Computed values

## Al2Pt2MgSc [P-3m1]
r2SCAN meta-GGA results
magnitude of C_Q(Mg): 2.33 MHz
highest NQR transition frequency for Mg: 0.700 MHz
principal component of the electric field gradient at the aluminum site: 4.04 ×10²¹ V/m²
Al-site field-gradient asymmetry parameter: 0.00
magnitude of C_Q(Al): 14.3 MHz
highest NQR transition frequency for Al: 4.30 MHz

## SnCdSbP [I212121]
r2SCAN+rVV10 results
magnitude of C_Q(Sb): 334 MHz
highest NQR transition frequency for Sb: 92.5 MHz
principal component of the electric field gradient at the phosphorus site: -6.38 ×10²¹ V/m²
P-site field-gradient asymmetry parameter: 0.63

## SrRuAs2 [P4/nmm]
r2SCAN meta-GGA results
magnitude of C_Q(Ru): 53.7 MHz
highest NQR transition frequency for Ru: 16.1 MHz

## NiTlRbBr6 [P312]
r2SCAN+U+rVV10 results
magnitude of C_Q(Br): 189 MHz
highest NQR transition frequency for Br: 103 MHz

## PtSrGeO5 [C2/c]
r2SCAN meta-GGA results
magnitude of C_Q(Ge): 11.5 MHz
highest NQR transition frequency for Ge: 1.91 MHz

## Tc2Pu2Ge2C [C2/m]
r2SCAN meta-GGA results
magnitude of C_Q(Ge): 44.9 MHz
highest NQR transition frequency for Ge: 7.47 MHz
principal component of the electric field gradient at the carbon site: -2.93 ×10²¹ V/m²
C-site field-gradient asymmetry parameter: 0.48

## Co3LaSi7 [R-3c]
r2SCAN meta-GGA results
magnitude of C_Q(Co): 66.5 MHz
highest NQR transition frequency for Co: 13.8 MHz

## GaCu2BiSe4 [I-42m]
r2SCAN+rVV10 results
magnitude of C_Q(Cu): 1.35 MHz
highest NQR transition frequency for Cu: 0.674 MHz
principal component of the electric field gradient at the gallium site: -2.56 ×10²¹ V/m²
Ga-site field-gradient asymmetry parameter: 0.00
magnitude of C_Q(Ga): 10.6 MHz
highest NQR transition frequency for Ga: 5.29 MHz

## Zr6SbN [R-3]
r2SCAN meta-GGA results
magnitude of C_Q(Sb): 87.0 MHz
highest NQR transition frequency for Sb: 26.1 MHz
principal component of the electric field gradient at the nitrogen site: 0.80 ×10²¹ V/m²
N-site field-gradient asymmetry parameter: 0.00
magnitude of C_Q(N): 0.396 MHz
highest NQR transition frequency for N: 0.297 MHz

## GaAu2LaSi [P4/nmm]
r2SCAN meta-GGA results
magnitude of C_Q(Ga): 18.3 MHz
highest NQR transition frequency for Ga: 9.13 MHz
Si-site field-gradient asymmetry parameter: 0.00

## WZrMn2O8 [Cmmm]
r2SCAN+U results
magnitude of C_Q(Zr): 31.9 MHz
highest NQR transition frequency for Zr: 9.55 MHz
principal component of the electric field gradient at the tungsten site: 26.0 ×10²¹ V/m²
W-site field-gradient asymmetry parameter: 0.29

## BaAuIn2Ga [I4mm]
r2SCAN meta-GGA results
magnitude of C_Q(In): 151 MHz
highest NQR transition frequency for In: 25.2 MHz
principal component of the electric field gradient at the gallium site: -1.84 ×10²¹ V/m²
Ga-site field-gradient asymmetry parameter: 0.00
magnitude of C_Q(Ga): 7.62 MHz
highest NQR transition frequency for Ga: 3.81 MHz

## Ga3CoBa [Pm-3m]
r2SCAN meta-GGA results
magnitude of C_Q(Ga): 65.9 MHz
highest NQR transition frequency for Ga: 32.9 MHz

## LaMgNiSn2 [P4/nmm]
r2SCAN meta-GGA results
magnitude of C_Q(Mg): 2.91 MHz
highest NQR transition frequency for Mg: 0.872 MHz
principal component of the electric field gradient at the nickel site: -1.40 ×10²¹ V/m²
Ni-site field-gradient asymmetry parameter: 0.00
magnitude of C_Q(Ni): 5.50 MHz
highest NQR transition frequency for Ni: 2.75 MHz

## MnMg2K3F9 [P-3m1]
r2SCAN+U results
magnitude of C_Q(Mn): 3.28 MHz
highest NQR transition frequency for Mn: 0.985 MHz

## MAX-phase GaMn2C
r2SCAN meta-GGA results
magnitude of C_Q(Ga): 41.0 MHz
highest NQR transition frequency for Ga: 20.5 MHz
principal component of the electric field gradient at the carbon site: 0.46 ×10²¹ V/m²
C-site field-gradient asymmetry parameter: 0.00

## Ti3LaBa2O9 [Cmmm]
r2SCAN+U results
magnitude of C_Q(La): 26.6 MHz
highest NQR transition frequency for La: 5.60 MHz

## HfBiCa2O6 [R3]
r2SCAN meta-GGA results
magnitude of C_Q(Hf): 402 MHz
highest NQR transition frequency for Hf: 85.9 MHz

## Cs3NaBe2F8 [P-3m1]
r2SCAN meta-GGA results
magnitude of C_Q(Be): 0.188 MHz
highest NQR transition frequency for Be: 0.094 MHz

## Ti2FeCoIr2In2 [P-4m2]
r2SCAN meta-GGA results
magnitude of C_Q(In): 21.1 MHz
highest NQR transition frequency for In: 3.44 MHz

## Ag2Sr2AsP [P-6m2]
r2SCAN meta-GGA results
magnitude of C_Q(As): 55.3 MHz
highest NQR transition frequency for As: 27.7 MHz
principal component of the electric field gradient at the phosphorus site: -4.23 ×10²¹ V/m²
P-site field-gradient asymmetry parameter: 0.00

## LiAlTeSe [Cc]
r2SCAN+rVV10 results
magnitude of C_Q(Al): 0.701 MHz
highest NQR transition frequency for Al: 0.194 MHz
principal component of the electric field gradient at the tellurium site: -28.0 ×10²¹ V/m²
Te-site field-gradient asymmetry parameter: 0.79
principal component of the electric field gradient at the selenium site: -15.7 ×10²¹ V/m²
Se-site field-gradient asymmetry parameter: 0.95

## MgHF3 [P21/m]
r2SCAN+rVV10 results
magnitude of C_Q(H): 0.124 MHz
highest NQR transition frequency for H: 0.094 MHz

## Zn6Zr2Sc [P6/mmm]
r2SCAN meta-GGA results
magnitude of C_Q(Zr): 48.5 MHz
highest NQR transition frequency for Zr: 14.5 MHz
principal component of the electric field gradient at the zinc site: 5.90 ×10²¹ V/m²
Zn-site field-gradient asymmetry parameter: 0.39
magnitude of C_Q(Zn): 17.4 MHz
highest NQR transition frequency for Zn: 5.08 MHz